compound & symmetry & case & method & remark & result \\
\hline
SrCaBiCmO₆ & P1̄, triclinic & - & r²SCAN & - & Cm 5f orbital occupancy per atom 7.1; occupied Cm 5f band center relative to the VBM -0.92 eV; O 2p orbital occupancy per atom 5.0; occupied O 2p band centre relative to the VBM -2.56 eV \\
Sb₁₆Se₂₁S₃ & P1̄, triclinic & point defect P_{S} & r²SCAN+rVV10, against HSE06's band edges & - & donor ionisation energy (EC − ED) 1.05 eV; acceptor level position above Ev 0.42 eV; distance of the deepest charge transition level from the closer band edge 0.42 eV \\
EuFCl & P4/nmm, tetragonal & uniaxial [001] strain of +1% & r²SCANh & - & calculated Eg 1.82 eV \\
Cs₃Pa₂O₅F₂ & I4/mmm, tetragonal & - & HSE06 & - & calculated minimum direct band gap 0.64 eV \\
NaAgS & P6₃/mmc, hexagonal & - & PET-OMAD-S (machine-learned potential) & - & average volume per atom 20.0 Å^3/atom \\
K₆GaBAs₄ & C2, monoclinic & - & PET-MAD-S 1.6+D3(BJ) (machine-learned potential) & - & formation enthalpy -0.53 eV/atom \\
amorphous 90.1SiO₂·9.9P₂O₅ & - & - & r²SCAN+rVV10 & a learned potential made the glass & density ρ 2.31 g/cm³ \\
Sc₄Mo₂Sn₃C₃ & C2/c, monoclinic & - & r²SCAN & - & average Bader volume of Sc 10.4 Å3; average Bader volume of Mo 15.8 Å3; average Bader volume of Sn 27.5 Å3; average Bader volume of C 13.9 Å3 \\
Rb₂ThBr₅Cl & I4mm, tetragonal & - & r²SCAN+rVV10 & - & formation enthalpy -2.08 eV/atom \\
CaIr₃Ge₇ & R3̄c, rhombohedral & - & r²SCAN & - & shortest Ir–Ge distance 2.51 Å; shortest Ca–Ir distance 3.19 Å \\
HfPtZn & P-62m & - & r²SCAN & - & magnitude of the Zn quadrupole coupling constant 4.66 MHz; Zn NQR frequency ν_NQR (highest line) 1.39 MHz \\
InSbF₆ & C2/m, monoclinic & - & r²SCAN & doubtful & average electron effective mass 0.59 m_0 \\
CuMg₂InTe₄ & I4̄2m, tetragonal & - & r²SCAN & - & average volume per atom 32.0 Å^3/atom \\
amorphous Hf₃₃.₃₃O₆₆.₆₇ & - & point defect P_{O} & HSE06 & this method missed its lab check; a learned potential made the glass & σ of the vertical level E − EV over sites, q = 0 → +1 0.84 eV; σ of the vertical level E − EV over sites, q = 0 → -1 0.60 eV; σ of the vertical level E − EV over sites, q = -1 → 0 0.31 eV \\
InZr₃F₁₃ & R3̄m, rhombohedral & - & r²SCAN+rVV10 & - & formation enthalpy -3.78 eV/atom \\
MgAu₆Zn₆ & P6/mmm, hexagonal & - & r²SCAN & - & average volume per atom 16.2 Å^3/atom \\
SrSc2F8 & C2/m & Tm on Sr's site & r²SCAN with HSE06 band edges & further charges may be stable & zero-phonon line for hole capture in charge state 0 7.25 eV; relaxation energy for hole capture in charge state 0 0.52 eV; PL peak position for radiative hole capture by the 0 charge state 6.73 eV; photoluminescence linewidth at 300 K for recombination of a valence-band hole with the defect in charge state 0 0.39 eV \\
MnPd₂As & Fm3̄m, cubic & - & r²SCAN & - & average volume per atom 15.3 Å^3/atom \\
Y6AlSb2 & P-62m & - & r²SCAN+rVV10 & - & Js 0.27 T; degree of spin polarisation at the Fermi energy -63 % \\
Sc3Co3Zn8 & Immm & - & r²SCAN & - & average volume per atom 15.2 Å^3/atom \\
hexagonal Ta₂GaC(0001)/tetragonal MgGeAs₂(110) stack & - & - & r²SCAN+rVV10 & this method failed a lab check: work of separation & interface separation energy 3.05 J/m2 \\
MgCoO₂ & P2₁/m, monoclinic & - & HSE06 & - & optical permittivity ε_opt 3.83; refr. index 1.96; refractive index anisotropy (Δn) 0.045; sub-bandgap reflectance 0.105; electronic polarisability 4.40 Å³ per formula unit \\
(101)-oriented Ba₈Sb₄H₂O surface & I4/mmm, tetragonal & BaO termination above Ba, from the bulk band edges & HSE06 & - & E_vac − E_VBM 2.46 eV \\
Y₂FeC₂ & C2/m, monoclinic & - & HSE06 & - & calculated Eg 0.00 eV \\
Cu₃AuS₂ & R32, rhombohedral & uniaxial [0001] strain of +4.5% & GW (G₀W₀@r²SCAN) & doubtful: the step to a band edge, which was taken from another method's bands, may not hold here & calculated Eg 1.57 eV \\
Sc6GaTe3S2 & C2/m & - & r²SCAN & - & unscreened Drude ħω_p 3.40 eV; smallest eigenvalue of the unscreened plasma frequency tensor 2.08 eV; lowest bulk plasmon energy 17.41 eV; solar absorptance of an opaque sample 57 %; luminous transmittance of a 10 nm thick film 45 %; hyperbolic window width 0.25 eV \\
TaFe₂Pt₈ & C2/m, monoclinic & - & r²SCAN & - & Ta 5d orbital occupancy per atom 3.8; centroid of the occupied Ta 5d PDOS (EF = 0) -3.79 eV; Fe 3d orbital occupancy per atom 6.4; centroid of the occupied Fe 3d PDOS (EF = 0) -3.87 eV; Pt 5d orbital occupancy per atom 9.0; centroid of the occupied Pt 5d PDOS (EF = 0) -3.66 eV \\
Sr₂Cr₃O₈ & P1̄, triclinic & 600 K & r²SCAN+U & - & median heat-carrier MFP 22 nm; median group velocity of heat-carrying phonons 3.5 km s⁻¹; median lifetime of the phonons responsible for heat conduction 5.5 ps \\
Y₆As₅S & C2/m, monoclinic & - & r²SCAN & - & density ρ 5.39 g/cm³; E_hull (compound itself excluded from the hull) -4 meV/atom; cohesive energy of the solid 5.43 eV/atom; density of states at the Fermi energy 0.16 per eV per atom \\
germanium triphosphide & R3̄m, rhombohedral & - & r²SCAN & - & formation enthalpy 0.03 eV/atom \\
SrPtGe2 & Immm & - & r²SCAN & - & magnetic moment per atom 0.00 μB per atom \\
SmCoIn₅ & P4/mmm, tetragonal & - & r²SCAN & 4f moments left out & magnetic moment per atom 0.00 μB per atom \\